1. CoGeAs in P21/c: r2SCAN density of states at the Fermi level 0.31 per eV per atom
2. Th3CmO8 in R-3m, no. 166: r2SCAN density of states at the Fermi level 0.15 per eV per atom
3. Pd6Cu2Si in P42/mnm, no. 136: r2SCAN density of states at the Fermi level 0.30 per eV per atom
4. Y2AgSi3 in Fmmm, no. 69: r2SCAN density of states at the Fermi level 0.25 per eV per atom
5. Ga3Se4 in P-43m, no. 215: r2SCAN+rVV10 density of states at the Fermi level 0.36 per eV per atom
6. EuCuAs in P63/mmc: r2SCAN density of states at the Fermi level 0.32 per eV per atom
7. Sr4Pd3Pt in Pmm2, no. 25: r2SCAN density of states at the Fermi level 0.22 per eV per atom
8. Sc4Co3Ga in P4/mmm, no. 123: r2SCAN density of states at the Fermi level 0.52 per eV per atom
9. V3Rh5Pd in P63/mcm, no. 193: r2SCAN density of states at the Fermi level 0.84 per eV per atom
10. In12Sn6Bi in R-3m: r2SCAN density of states at the Fermi level 0.42 per eV per atom
11. Y5Te in Cm, no. 8: r2SCAN density of states at the Fermi level 0.66 per eV per atom
12. FeCo14Ge in P4/mmm, no. 123: r2SCAN density of states at the Fermi level 0.67 per eV per atom